Within HSE, SnHgS₂ (tin mercury sulfide) [P3m1] (ε_[112̄0] = +0.5%, uniaxial) (remark: doubtful: two programs disagree under PBEsol) is found to have a lattice parameter c of 10.53 angstrom.
Within r²SCAN, Sc₂O (scandium oxide) [I4₁/amd] is found to have a superconducting Tc (mu* = 0.10) of 0.00 K and a superconducting Tc (mu* = 0.16) of 0.00 K.
Within r²SCAN, PtS [P42/mmc] is found to have an average longitudinal optical (LO) phonon energy of 16 meV.
the PtGeTe (201) surface [P2₁3] was studied in r²SCAN, where its surface energy γ equals 1.0 J/m^2.
Within HSE, MnGa₂I₈ (manganese gallium iodide) [C2/m] is found to have a maximum absolute local magnetic moment on Mn (atomic-sphere integration) of 4.62 μ_B.
Within r²SCAN, HfCuSiAs [P4/nmm] is found to have a G of 81 GPa and a Young's modulus of elasticity of 203 GPa.
L-Mg₂NF was studied in optB86b-vdW, where its calculated band gap equals 2.3 eV.
Within r²SCAN, Na₃CoO₂ (sodium cobalt oxide) [P4₂/mnm] (at a temperature of 300 K) is found to have a size of cubic forces relative to harmonic forces in per cent for classical thermal motion of 25, a four-phonon scattering as a percentage of all scattering of heat-carrying phonons of 13 and a percentage contribution of tunneling to thermal conductivity of 21.
LiBeInBr4 [P21/m] was studied in r²SCAN+rVV10, where its energy above hull (E_hull) equals 34 meV/atom, its E_coh equals 3.18 eV per atom and its mass density equals 4.02 g/cm3.
Within HSE, the Nᵢ defect in a-GeO₂ (remark: this method missed its lab check; a learned potential made the glass) is found to have a σ[ε_vert(+1→0) − E_VBM] over sites of 0.37 eV, a σ[ε_vert(0→+1) − E_VBM] over sites of 0.30 eV, a σ[ε_vert(-1→0) − E_VBM] over sites of 0.42 eV and a σ[ε_vert(-2→-1) − E_VBM] over sites of 0.18 eV.
Within r²SCAN+rVV10, Cs2TlIrCl6 [Fm-3m] is found to have an energy above hull (E_hull) of 0.0 meV/atom, an E_coh of 3.48 eV per atom, a mass density of 4.88 g/cm3 and a DFT+SOC formation energy of -1.528 eV per atom.
Within GGA-PBEsol, BeMn₃Te₄ (beryllium manganese telluride) [P3m1] (same cell size and shape as BeCd₃Te₄) is found to have a lowest q = 0 optical phonon frequency ν_opt (minus sign if imaginary) of 30.54 1/cm.
Within HSE, C₁₄H₁₈N₄O₄ [P2₁/c] is found to have a calculated minimum direct band gap of 4.88 eV and a calculated energy gap including spin-orbit interaction of 4.88 eV.
Within r²SCAN, Ta₆Fe₅Ni intermetallic [Immm] is found to have a volume per atom of 14 Å3/atom.
Within r²SCAN+rVV10, CsPrS₂ (cesium praseodymium sulfide) [R3̄m] (at a temperature of 300 K) is found to have a phononic part of the thermal conductivity for heat flow along the crystallographic a axis of 3.7 W/(m K), a b-direction phonon thermal conductivity k_ph of 3.7 W/(m K) and a lattice thermal conductivity along the c axis of 2.6 W/(m K).
Within HSE, C on O's site next to S on O's site in monoclinic HfO2 [P21/c] (remark: C_O–S_O(+4) may not be converged; a level of C_O–S_O may be missing) is found to have a (4+/2+) CTL above the VBM of 2.49 eV and a (4+/2+) CTL below the CBM of 3.20 eV.
Within HSE, a random mixed crystal of SrBi₁.₅Sb₀.₅O₆ [P3̄1m] is found to have a calculated band gap of 3.0 eV.
a La₃Hf/a-HfO₂ gate stack was studied in r²SCAN with HSE06 band edges (remark: a learned potential made the glass; doubtful), where its p-type barrier height equals 4.543 eV.
K2SrUSe4 [P2/m] was studied in r²SCAN+rVV10, where its ΔE_f equals -1.8 eV per atom.
Within r²SCAN+rVV10, C₈H₁₀I₂ [C2/c] is found to have a mass density of 2.46 g/cm3.
Within r²SCAN, Cs₅ScWO₄(BO₃)₂ [P2₁] is found to have a bulk elastic modulus of 24 GPa.
SnGeS4 [P-42c] (on the lattice of SnGeSe4) was studied in GGA-PBEsol, where its shear modulus (VRH average) equals 8.76 GPa, its Hill Young's modulus E_H equals 21.48 GPa, its elastic stiffness constant C11 equals 23.12 GPa, its elastic stiffness constant C12 equals 0.42 GPa and its elastic stiffness constant C13 equals 12.65 GPa.
La₃InGe₂ (lanthanum indium germanide) [Immm] was studied in r²SCAN, where its spectral reflectance R(λ) at 450 nm equals 53 %, its spectral reflectance R(λ) at 550 nm equals 49 %, its spectral reflectance R(λ) at 633 nm equals 48 % and its spectral reflectance R(λ) at 650 nm equals 49 %.
Sr₂CaNpO₆ (strontium calcium neptunium oxide) [P2₁/c] was studied in HSE, where its calculated minimum direct band gap equals 4.36 eV.
Within r²SCAN shifted to the HSE06 gap, olivine-type Mn₂SiS₄ [Pnma] is found to have a static index of refraction (electronic only) of 2.40, an ε_∞ of 5.77, a RI at 589 nm of 2.53, a birefringence Δn at long wavelengths of 0.079, an optical birefringence at 589 nm of 0.089 and a direct absorption edge (α = 1 μm⁻¹) of 3.09 eV.
Y₆Cu₅ intermetallic [Immm] was studied in r²SCAN, where its average atomic basin volume of yttrium from Bader analysis equals 18.4 Å3 and its average atomic basin volume of copper from Bader analysis equals 27.1 Å3.
Within r²SCAN + SOC, Ni₆AuZnN₂ (nickel gold zinc nitride) [Fm3̄m] is found to have a nickel orbital moment m_orb for S ∥ a of 0.012 μ_B.
InSe (indium selenide) [Pnnm] was studied in r²SCAN+rVV10 and r²SCAN, where its Frohlich constant for electrons equals 0.496, its electron polaron binding energy E_p equals 11 meV, its electron-polaron mass m_pol equals 0.22 m0, its dimensionless Fröhlich hole–phonon coupling constant equals 0.569, its polaronic binding energy of a hole equals 13 meV and its polaron mass for holes equals 0.37 m0.
Within LDA, a sheet of TlBr [Cmcm] (2 layers) is found to have a VBM depth below vacuum of 5.5 eV.
Within r²SCAN+U, Na₂TlPuI₆ (sodium thallium plutonium iodide) [R3] is found to have an energy above hull (E_hull) of 17 meV/atom and a mass density of 4.89 g/cm3.
Within r²SCAN, Ag6Au3In2 [C2/m] is found to have a real part of the dielectric function at 633 nm of -16 and an imaginary part of the dielectric constant at a wavelength of 633 nm of 6.6.
Ba₂(CO₃)F₂ [Pbcn] was studied in HSE, where its calculated band gap equals 6.8 eV.